DFT results

- triclinic C11H24Cl6Ga2Te2 (No. 2): rVV10 unit-cell volume 1157 Å³, number of formula units Z 2
- orthorhombic Co1 Ni1 Si2 W2 (No. 63): r2SCAN unit-cell volume (24 atoms) 289.0 Å³
- orthorhombic As2 Os3 P4 (No. 58): r2SCAN unit-cell volume 279.4 Å³, number of formula units Z 2
- rhombohedral Hg1 Se18 Sn9 (No. 160): r2SCAN+rVV10 unit-cell volume (hexagonal axes, Z = 3) 2434 Å³
- orthorhombic Hf1 O4 Sn1 (No. 65): r2SCANh unit-cell volume (Z = 2) 147.1 Å³
- orthorhombic In3 Mg1 Sr1 (No. 22): PET-OMat-S (machine-learned potential) unit-cell volume 576.4 Å³, number of formula units Z 4
- cubic B1 Pd6 Zn2 (No. 225): PBEsol unit-cell volume (Z = 4) 495.8 Å³, volume per atom 13.77 Å³
- tetragonal Fe1 In3 (No. 136): r2SCAN (remark: doubtful: a missing or small moment may come from starting with too little spin, or none) unit-cell volume 333.0 Å³, number of atoms in the cell 16
- tetragonal Ag1 I4 Li2 Na1 (No. 121): SevenNet-0 (machine-learned potential) unit-cell volume 582.9 Å³, number of atoms in the cell 16
- HgSiN2 (P-6m2): vdW-DF unit-cell volume (Z = 1) 62.95 Å³
- MoS3 (P4/ncc): rev-vdW-DF2 unit-cell volume 379.7 Å³, number of formula units Z 4, volume per atom 23.73 Å³
- LaZrSbO6 (Pna21): r2SCANh unit-cell volume 483.1 Å³, number of formula units Z 4
- MgAs2O6 (P42/mnm): r2SCAN unit-cell volume (Z = 2) 168.8 Å³, volume per atom 9.380 Å³
- cubic In5 Ni4 Sn3 (No. 215): SCAN unit-cell volume (Z = 1) 230.5 Å³
- tetragonal Al2 Ga1 P3 (No. 119): GFN1-xTB (tight binding) unit-cell volume 261.2 Å³, number of atoms in the cell 12, volume per atom 21.77 Å³
- rhombohedral Si1 Sn7 (No. 160): PET-OMat-S (machine-learned potential) unit-cell volume (hexagonal axes) 829.5 Å³, number of formula units Z 3